formula, space group, method, result
K2GeF6, P-3m1, r²SCAN+rVV10, cell volume V 121.9 Å³; number of formula units Z 1
La2WO5, P-1, r2SCAN, cell volume V 495.0 Å³; number of formula units Z 4
Zn3CdGe2Pb2As8, C2, r2SCAN, cell volume V (32 atoms) 807.9 Å³
Mg5P8, C2/m, r2SCAN, cell volume V (Z = 2) 476.8 Å³; volume per atom 18.34 Å³
Pt2PdCa3, Cmmm, r2SCAN, cell volume V (Z = 2) 252.2 Å³
HfTe2, P-3m1, optB88-vdW, cell volume V (3 atoms) 95.14 Å³; volume per atom 31.71 Å³
FeNiLi2F7, Imma, PBE+U, cell volume V 527.6 Å³; number of formula units Z 4; volume per atom 11.99 Å³
PtPdLa, Cmcm, r2SCAN, cell volume V 252.1 Å³; number of formula units Z 4
Al2In2P3As, Amm2, GFN1-xTB (tight binding), cell volume V 379.2 Å³; number of atoms in the cell 16
Zn2OS, I-42d, r2SCAN, cell volume V (Z = 4) 243.4 Å³
Pd5CuP2As2, Fmm2, PET-OMAD-S (machine-learned potential), cell volume V 695.6 Å³; number of atoms in the cell 40
Zn6SSe5, P3m1, AM05, cell volume V 264.1 Å³; number of atoms in the cell 12
matlockite-type DyOCl, -, r²SCAN+rVV10, cell volume V (6 atoms) 98.76 Å³
Gd(OH)2Cl·H2O, P21/m, r²SCAN+rVV10, cell volume V (Z = 2) 194.4 Å³; volume per atom 10.80 Å³
Ga3In2YN6, P31m, PET-OMAD-S (machine-learned potential), cell volume V (12 atoms) 165.5 Å³
W9PoO30, P1, r²SCAN+U, cell volume V (Z = 2) 1054 Å³
NiPtIrHf, Pmmm, PBEsol, cell volume V (Z = 1) 58.22 Å³
Rb2CsYF6, Fm-3m, LDA, cell volume V 884.9 Å³; number of atoms in the cell 40
Ga2CS, P3m1, PET-OMAD-S (machine-learned potential), cell volume V (Z = 1) 63.24 Å³
AlGaSb2, R3m, r²SCAN+rVV10+SOC, cell volume V (hexagonal axes) 691.7 Å³; number of formula units Z 6
NbO2, P63/mmc, r²SCAN+D3(BJ)-ATM, cell volume V (6 atoms) 74.51 Å³; volume per atom 12.42 Å³
half-Heusler InLiGe, F-43m, PET-OMAD-S (machine-learned potential), cell volume V (12 atoms) 249.0 Å³
Gd3AsO7, C2221, PBE+U, cell volume V 586.5 Å³; number of formula units Z 4
ZnInON, Pmc21, r2SCAN, cell volume V 109.4 Å³; number of atoms in the cell 8
GaN, P63/mmc, PBE+D3(BJ), cell volume V 39.47 Å³; number of atoms in the cell 4
MoWN2, P-3m1, PBE, cell volume V (4 atoms) 40.65 Å³; volume per atom 10.16 Å³
Ga2Al2AsP2Sb, Pm, GFN1-xTB (tight binding), cell volume V 185.4 Å³; number of atoms in the cell 8; volume per atom 23.18 Å³
AgPd6V, Fm-3m, r2SCAN, cell volume V (Z = 4) 483.2 Å³
Sn3Ti2Zr4C3, C2/c, r2SCAN, cell volume V 817.9 Å³; number of atoms in the cell 48
Sn4Pt4YLa, P4mm, PET-MAD-S 1.6 (machine-learned potential), cell volume V 222.0 Å³; number of formula units Z 1; volume per atom 22.20 Å³
Pt4Pd4Fe, C2/m, r2SCAN, cell volume V 267.2 Å³; number of formula units Z 2
Ag6O2ClBr, Cmmm, PBEsol, cell volume V 348.1 Å³; number of formula units Z 2